DFT results

Task: estimate the DFT-HSE06 result for Y4Hf3 [I4/mmm] (+3% biaxial strain in the (001) plane).
Answer: energy relative to the unstrained cell 11.56 meV/atom and mean in-plane stress, positive in tension 1.860 GPa

Q: What does PET-OMat-S (machine-learned potential) give for B₂PSb [R3m, No. 160] (ε_biax = +1.5% in the (0001) plane)?
A: The energy relative to the unstrained cell is 5.871 meV/atom and the mean in-plane stress, positive in tension is 4.088 GPa.

Q: What does DFT-r2SCAN give for SrMgSe2 [R-3m] (+1% biaxial strain in the (0001) plane)?
A: The energy relative to the unstrained cell is 1.531 meV/atom and the mean in-plane stress, positive in tension is 1.008 GPa.

Q: What does r2SCAN+D3(BJ) give for Si₂C₃ [Imma, No. 74] (+2.4% biaxial (010) strain at constant perpendicular cell length)?
A: The energy relative to the unstrained cell is 23.99 meV/atom and the mean in-plane stress, positive in tension is 13.88 GPa.

Q: What does PET-OMat-S (machine-learned potential) give for V2In [I4/mmm] (-1.5% uniaxial strain along [001])?
A: The energy relative to the unstrained cell is 1.976 meV/atom and the uniaxial stress, positive in tension is -2.596 GPa.

Task: estimate the DFT-PBEsol result for CaPb2SnTe4 [P4/mmm] (+1.2% biaxial strain in the (001) plane).
Answer: energy relative to the unstrained cell 3.549 meV/atom and mean in-plane stress, positive in tension 1.408 GPa

Q: What does PET-OMat-S (machine-learned potential) give for hexagonal Laves phase Mn2Co3Ge [P63/mmc] (-1% biaxial strain in the (11-20) plane)?
A: The energy relative to the unstrained cell is 1.502 meV/atom and the mean in-plane stress, positive in tension is -1.986 GPa.

Q: What does MACE-MPA-0 (machine-learned potential) give for Cs2NaInI4 [P2/m] (+1% biaxial strain in the (001) plane)?
A: The energy relative to the unstrained cell is 0.453 meV/atom and the mean in-plane stress, positive in tension is 0.144 GPa.

Task: estimate the PET-OMat-S (machine-learned potential) result for La₂Pd₃Au₄ [Fmmm, No. 69] (-3% biaxial (100) strain at constant perpendicular cell length).
Answer: energy relative to the unstrained cell 32.83 meV/atom and mean in-plane stress, positive in tension -9.337 GPa

Q: What does PET-MAD-S 1.6 (machine-learned potential) give for NbWMn₄ [P-3m1, No. 164] (+3% biaxial (0001) strain at constant perpendicular cell length)?
A: The energy relative to the unstrained cell is 30.64 meV/atom and the mean in-plane stress, positive in tension is 11.75 GPa.

Q: What does DFT (LDA) give for Al₂BP₃ [Imm2, No. 44] (ε_biax = +0.75% in the (001) plane)?
A: The energy relative to the unstrained cell is 1.019 meV/atom and the mean in-plane stress, positive in tension is 1.314 GPa.

Task: estimate the MACE-MPA-0 (machine-learned potential) result for Mg₄S₂SeTe [P3m1, No. 156] (ε_biax = -2% in the (0001) plane).
Answer: energy relative to the unstrained cell 4.940 meV/atom and mean in-plane stress, positive in tension -1.489 GPa

Q: What does MACE-MPA-0 (machine-learned potential) give for moganite (SiO2) [C2/c] (+1.6% biaxial strain in the (010) plane)?
A: The energy relative to the unstrained cell is 2.759 meV/atom and the mean in-plane stress, positive in tension is 2.257 GPa.

Task: estimate the r2SCAN+D4+SOC result for CsRbCd₂P₂ [P4mm, No. 99] (+1.6% biaxial (001) strain at constant perpendicular cell length).
Answer: energy relative to the unstrained cell 3.451 meV/atom and mean in-plane stress, positive in tension 1.157 GPa

Q: What does DFT-r2SCAN give for Mg₃BN₃ [P6₃/mmc, No. 194] (ε_biax = -0.8% in the (10-10) plane)?
A: The energy relative to the unstrained cell is 0.977 meV/atom and the mean in-plane stress, positive in tension is -1.594 GPa.

Q: What does MACE-MPA-0 (machine-learned potential) give for Ni₄AgPdSn₈ [C2/m, No. 12] (ε_biax = -1% in the (001) plane)?
A: The energy relative to the unstrained cell is 1.499 meV/atom and the mean in-plane stress, positive in tension is -1.193 GPa.

Q: What does SevenNet-l3i5+D3(BJ) (machine-learned potential) give for Sr2Ta2O7 [Cmcm] (+2.25% shear strain between [100] and [001])?
A: The energy relative to the unstrained cell is 2.048 meV/atom and the shear stress is 2.059 GPa.

Task: estimate the DFT-PBEsol result for BaCa₂P₂ [P-3m1, No. 164] (+3% [11-20] uniaxial strain, lateral dimensions fixed).
Answer: energy relative to the unstrained cell 5.970 meV/atom and uniaxial stress, positive in tension 2.099 GPa

Q: What does r2SCAN+SOC give for YRu₂GeSi [I4mm, No. 107] (ε_biax = +1% in the (001) plane)?
A: The energy relative to the unstrained cell is 3.120 meV/atom and the mean in-plane stress, positive in tension is 2.912 GPa.

Task: estimate the DFT (LDA) result for 10H-ZnS [P6₃mc, No. 186] (ε_biax = +0.75% in the (11-20) plane).
Answer: energy relative to the unstrained cell 0.953 meV/atom and mean in-plane stress, positive in tension 1.111 GPa

Task: estimate the rigid-ion Morse (force field) result for BaCa₃Ge₄O₁₂ [Pm, No. 6] (ε_biax = -1.2% in the (100) plane) (remark: doubtful).
Answer: energy relative to the unstrained cell 4.371 meV/atom and mean in-plane stress, positive in tension -5.452 GPa

Task: estimate the DFT (LDA) result for SnSe [P3m1] (-1.2% biaxial strain in the (0001) plane) (remark: doubtful: it relaxed to a cell whose proportions differ from the given one's by over 8%).
Answer: energy relative to the unstrained cell 1.606 meV/atom and mean in-plane stress, positive in tension -0.766 GPa

Task: estimate the PET-OMat-S (machine-learned potential) result for TiMoAs₂ [Pmc2₁, No. 26] (+1% [001] uniaxial strain).
Answer: energy relative to the unstrained cell 0.838 meV/atom and uniaxial stress, positive in tension 1.567 GPa

Task: estimate the DFT-PBEsol result for CdZn2SeTe2 [P2] (+1.2% uniaxial strain along [010]).
Answer: energy relative to the unstrained cell 0.681 meV/atom and uniaxial stress, positive in tension 0.733 GPa